- AlCoFeTi in F-43m: r²SCAN NN Fe–Al separation 2.49 Å, NN Ti–Co separation 2.49 Å, NN Ti–Fe separation 2.49 Å
- Cl6Li2PuRb in R-3: r²SCAN+U NN Li–Cl separation 2.55 Å, NN Pu–Cl separation 2.73 Å, NN Rb–Cl separation 3.31 Å
- La2ZnSi2 in P4/mbm: r²SCAN smallest silicon–silicon separation d_min 2.38 Å, NN Zn–Si separation 2.94 Å, NN La–Si separation 3.09 Å
- Mo3NiRh4 in I4/mmm: r²SCAN NN Mo–Rh separation 2.65 Å, NN Ni–Rh separation 2.65 Å
- Rb2STeTl in P2_1/m: r²SCAN+rVV10 NN Tl–S separation 2.56 Å, NN Tl–Te separation 3.04 Å, NN Rb–S separation 3.22 Å
- CaIr2Sb2 in P4/nmm: r²SCAN NN Ir–Sb separation 2.57 Å, NN Ca–Sb separation 3.35 Å
- Te8TiZr4 in R-3m: r²SCAN+rVV10 NN Ti–Te separation 2.82 Å, NN Zr–Te separation 2.89 Å
- Ca2PtZn in P2_1/m: r²SCAN NN Pt–Zn separation 2.54 Å, NN Ca–Pt separation 3.03 Å, NN Ca–Zn separation 3.03 Å
- Ag2FePd4 in R-3m: r²SCAN NN Fe–Pd separation 2.61 Å, smallest silver–silver separation d_min 2.79 Å, smallest palladium–palladium separation d_min 2.79 Å
- BiNi2Te3 in R-3m: r²SCAN+rVV10 NN Ni–Te separation 2.53 Å, NN Bi–Ni separation 2.68 Å
- BaPdThTe3 in Cmcm: r²SCAN+rVV10 NN Pd–Te separation 2.74 Å, NN Th–Te separation 3.07 Å, NN Ba–Te separation 3.42 Å
- Cl3F5Pu3 in P-62m: r²SCAN+U NN Pu–F separation 2.38 Å, NN Pu–Cl separation 2.77 Å